With r²SCAN, we obtain for Ag1 Ba2 C1 Ir1 [P4/mmm, no. 123] a bare conduction-electron plasma energy Ep of 3.90 eV, a smallest eigenvalue of the unscreened plasma frequency tensor of 2.45 eV, a lowest plasmon energy ħω_pl of 8.91 eV, a LSPR quality factor −ε′/ε″ (λ = 633 nm) of 0.22, a solar absorptance αs (opaque) of 52 % and a light transmittance τv of a 10 nm layer of 41 %.